Calculated properties

[vdW-DF3-opt1] SnSiO4 (P2221) (remark: doubtful): hole effective mass m_h* harmonically averaged over directions = 3.428 m0
[DFT-HSE06] hafnium trisulphide (P21/m): clamped-ion dielectric permittivity ε(∞) = 6.36, refractive index = 2.52, birefringence δ = 0.444, reflectance in the transparent region below the gap = 0.187, electronic polarizability = 12.5 Å³ per formula unit
[r²SCAN with spin–orbit coupling] InCr4Se8 (F-43m): m_orb(Cr) for M ∥ a = -0.018 μ_B
[the study of a defect (r²SCAN, against HSE06's band edges)] Ag2Zn(CO3)2 (R-3), substitutional arsenic impurity at the oxygen site (AsO): defect formation energy at mid-gap under the most favorable growth conditions = 5.33 eV
[DFT-PBEsol] Ag2B (Immm): N(E) within ~0.4 eV of E_F = 0.417 states/eV per atom, frequency of the highest optical mode at Γ in the computed cell = 327.4 cm^-1
[LDA+U] chromium selenide bromide (C2/m), parallel spins: maximum atom-resolved spin moment = 3.144 μ_B
[DFT-r2SCAN] (331)-oriented ScNi2Al surface (Fm-3m), treated as non-magnetic: surface energy σ = 1.81 J/m²
[DFT-r2SCAN] Sc3Te2Se2 (C2/m): ΔE_f = -1.69 eV atom⁻¹
[DFT-PBEsol] Ta2Co5NiAl4 (I4/mmm): N(E) within ~0.4 eV of E_F = 0.612 states/eV per atom, energy relative to the composition-weighted average of TaCo3Al2 and TaNi3Al2 in their P4/mmm forms = 0.211 meV/atom
[r²SCAN+rVV10] RbLiRhCl6 (C2): atomic volume = 26.5 A^3/atom
[DFT-r2SCAN] Ta3MoS6 (P6322): magnetic moment per atom = 0.00 μB/atom
[DFT-HSE06] K3Mn(AsO4)2 (C2/m): calculated minimum direct energy gap = 3.00 eV